{"formula": "PbRe2O6", "sg": "R-3m", "xc": "r2SCAN+rVV10, from the Fermi surface", "⟨ħω_p⟩ [eV]": 2.93}
{"formula": "Os4AlSi3", "sg": "P4/mmm", "xc": "r2SCAN, from the Fermi surface", "⟨ħω_p⟩ [eV]": 5.98}
{"formula": "Cu3Zn2Ga", "sg": "P-3m1", "xc": "r2SCAN, from the Fermi surface", "⟨ħω_p⟩ [eV]": 8.67}
{"formula": "InTe3", "sg": "Cmcm", "xc": "r2SCAN+rVV10, from the Fermi surface", "⟨ħω_p⟩ [eV]": 5.81}